formula; space group; functional; result
Ag1 Ga1 Hg2 Se4; Cm; r2SCAN+rVV10; unit cell volume (16 atoms) 425.4 Å³
Co3 Ga2 Sb2; Immm; r2SCAN meta-GGA; "unit cell volume 214.5 Å³; number of atoms in the cell 14"
Mg1 O1; -; WC; "unit cell volume 75.18 Å³; number of formula units Z 4"
3R-NbS2; -; DFT-LDA; "unit cell volume (hexagonal axes) 161.7 Å³; number of formula units Z 3"
SrB2HfO6; R-3c; r2SCAN meta-GGA; "unit cell volume (hexagonal axes, 60 atoms) 730.7 Å³; volume per atom 12.18 Å³"
Nb1 Ni5 Ta2 Ti2; P4/mmm; DFT (PBEsol); unit cell volume (10 atoms) 134.5 Å³
Cu1 Ni3 Pd1 Sc1; R3m; HSE06 hybrid DFT; unit cell volume (hexagonal axes, Z = 3) 232.4 Å³
double perovskite MgLa2GeO6; -; r2SCAN meta-GGA; unit cell volume (hexagonal axes, 30 atoms) 351.6 Å³